[r2SCAN] Ga₂Mo₃TaC₂ in P3m1, No. 156: magnetic moment per formula unit = 0.00 μB
[r2SCAN] Li3BO3 in R3c: magnetic moment per formula unit = 0.00 μB
[HSE06] SnZnN₂ in Pmc2₁, No. 26: magnetic moment per formula unit = 0.00 μB
[r²SCAN+U] NiMnF4 in P21/c: magnetic moment per formula unit = 3.0 μB
[r2SCAN] Zr₃O₄ in Pmm2, No. 25: magnetic moment per formula unit = 0.00 μB
[LDA] AgCuCo₄Ti₆ in I4/mmm, No. 139: magnetic moment per formula unit = 0.00 μB
[PBE] CoNiAl2 in Imm2 (remark: another spin order may be lower): magnetic moment per formula unit = 0.56 μB
[r2SCAN] Au₂HgSe₂ in Cmce, No. 64: magnetic moment per formula unit = 0.00 μB
[r2SCAN] orthorhombic HfCaO₃: magnetic moment per formula unit = 0.00 μB
[TASK] CoOs₂Ge in F4̄3m, No. 216 (remark: another spin order may be lower): magnetic moment per formula unit = 3.67 μB
[r2SCAN] Lu3Fe2Co6Ni in R-3m (remark: another spin order may be lower): magnetic moment per formula unit = 13.16 μB
[WC] FeLiPO₄ in Pnma, No. 62 (remark: other calculations of this phase find no net moment): magnetic moment per formula unit = 4.00 μB
[r2SCAN] YAgS₂ in I4₁md, No. 109: magnetic moment per formula unit = 0.00 μB
[r²SCAN+rVV10] SiS2 in P21/c: magnetic moment per formula unit = 0.00 μB
[r²SCAN+rVV10] CrPS₃ in Pnma, No. 62: magnetic moment per formula unit = 0.00 μB
[r2SCAN] TiMnTe₂ in P6̄m2, No. 187: magnetic moment per formula unit = 0.00 μB
[r2SCAN] Y2Os5P2 in P4/mmm (remark: the magnetic order is undecided): magnetic moment per formula unit = 1.0 μB
[r2SCAN] GaZnNd in P6₃mc, No. 186 (remark: 4f moments left out): magnetic moment per formula unit = 0.00 μB
[LDA] CuTi₅ in Fd3̄m, No. 227: magnetic moment per formula unit = 0.00 μB
[r2SCAN] Ti5Sn in Cmmm: magnetic moment per formula unit = 0.00 μB
[r2SCAN] Sr2LaMoO5N in Cmc21: magnetic moment per formula unit = 0.00 μB
[r²SCAN+D4] Ag₂CO₃ in P6̄2m, No. 189: magnetic moment per formula unit = 0.00 μB
[r2SCAN] AgTe2 in C2/m: magnetic moment per formula unit = 0.00 μB
[HSE06] K2Hg2Cd4Te7 in P42nm: magnetic moment per formula unit = 0.00 μB
[HSE06] GaCoPdTi in F4̄3m, No. 216 (remark: other calculations of this phase find no net moment): magnetic moment per formula unit = 1.94 μB
[r2SCAN] ZnIr₃U₂ in P6₃/mmc, No. 194: magnetic moment per formula unit = 4.12 μB
[r2SCAN] W₂LaKO₈ in I4̄, No. 82: magnetic moment per formula unit = 0.00 μB
[r2SCAN] W₃N₅ in Cmcm, No. 63: magnetic moment per formula unit = 0.00 μB
[r²SCAN+rVV10] Rb4Hf3Te8 in R-3m: magnetic moment per formula unit = 0.00 μB
[r²SCAN+rVV10] Cu3BS4 in I-42m: magnetic moment per formula unit = 0.00 μB
[r²SCAN+rVV10] ZrNI in P2₁/c, No. 14: magnetic moment per formula unit = 0.00 μB
[r2SCAN] CuAuI2 in P3121: magnetic moment per formula unit = 0.00 μB